Task: estimate the HSE06 result for ZnIrBa2O6 [Fm-3m] (under 12 GPa) (remark: not the ground state).
Answer: maximum atom-resolved spin moment 1.369 Bohr magnetons

Q: What does PBEsol give for TlFeO3 [R-3] (applied [1-100]–[11-20] shear of +1.5%)?
A: The maximum atom-resolved spin moment is 1.917 Bohr magnetons, the total energy per atom referenced to zero strain is 0.476 meV atom⁻¹ and the shear stress τ is 0.745 GPa.

Task: estimate the r2SCAN+rVV10 result for the (010) surface of Na2CrF4 [P21/c] (18.7 Å film).
Answer: maximum atom-resolved spin moment 3.259 Bohr magnetons

Q: What does PBEsol+U give for Cr4MnMgSe8 [I-4m2]?
A: The maximum atom-resolved spin moment is 4.462 Bohr magnetons.

Q: What does r2SCAN give for Ni2Cl5F3 [Cm] (keeping the Pd2Cl5F3 lattice)?
A: The maximum atom-resolved spin moment is 1.531 Bohr magnetons.

Task: estimate the PBEsol result for RuRb4O4 [C2/m].
Answer: maximum atom-resolved spin moment 0.912 Bohr magnetons

Task: estimate the PBEsol result for SnMnNa2Se4 [I-4] (ε_[001] = -2.4%, uniaxial).
Answer: maximum atom-resolved spin moment 4.106 Bohr magnetons, total energy per atom referenced to zero strain 0.201 meV atom⁻¹ and uniaxial stress (tension positive) -0.085 GPa

Q: What does SCAN+rVV10 give for Mg3NiO4 [Pm-3m] (-3% uniaxial strain along [110])?
A: The maximum atom-resolved spin moment is 1.553 Bohr magnetons.